Computed values

Crystal & Symmetry & Theory & Result \\
\hline
cubic CoCr2O4 (cobalt(II) chromite) & No. 227 & rigid-ion Morse (force field) & unit-cell volume (Z = 8) 589.6 Å³ \\
Mg8PtSn2 & Immm & r²SCAN & unit-cell volume 470.8 Å³; number of formula units Z 2; volume per atom 21.40 Å³ \\
monoclinic Fe3OF5 & No. 6 & r2SCAN+U & unit-cell volume (18 atoms) 211.9 Å³; volume per atom 11.77 Å³ \\
orthorhombic Sn2SSe & No. 26 & LDA & unit-cell volume 193.2 Å³; number of formula units Z 2 \\
tetragonal HgZnGeS4 & No. 82 & r²SCAN & unit-cell volume (Z = 2) 315.4 Å³ \\
La2Zr2O7 & Fd-3m & vdW-DF2 & unit-cell volume (Z = 8) 1345 Å³ \\
tetragonal ZnAu2SiSe4 & No. 82 & r²SCAN & unit-cell volume (Z = 2) 379.8 Å³ \\
trigonal Mg2YAs2 & No. 164 & SOGGA & unit-cell volume 108.4 Å³; number of atoms in the cell 5 \\
KErS2 & R-3m & r2SCAN+rVV10 & unit-cell volume (hexagonal axes, Z = 3) 298.2 Å³ \\
tetragonal LaAuGa3 & No. 119 & r²SCAN & unit-cell volume (Z = 2) 203.0 Å³ \\
orthorhombic Ti2CSi & No. 44 & PET-MAD-S 1.6 (machine-learned potential) & unit-cell volume 97.50 Å³; number of formula units Z 2 \\
cubic Xe (xenon) & No. 225 & LDA & unit-cell volume (4 atoms) 200.5 Å³; volume per atom 50.11 Å³ \\
hexagonal Mo2GaC & No. 187 & GGA-PBEsol & unit-cell volume (4 atoms) 51.30 Å³; volume per atom 12.83 Å³ \\
B20 MnSi & P213 & GGA-PBE & unit-cell volume 92.18 Å³; number of formula units Z 4 \\
tetragonal Ti2VAu & No. 123 & WC & unit-cell volume 62.21 Å³; number of atoms in the cell 4; volume per atom 15.55 Å³ \\
cubic HfPd3 & No. 221 & optPBE-vdW & unit-cell volume (Z = 1) 64.92 Å³ \\